Simulation summary

r2SCAN+rVV10 predicts that hexagonal Na3Bi (P63/mmc) has a conventional cell volume (Z = 2) of 241.8 Å³.

DFT (PBEsol) predicts that LiAsSe2 (C2/m) has a unit cell volume (Z = 4) of 327.4 Å³.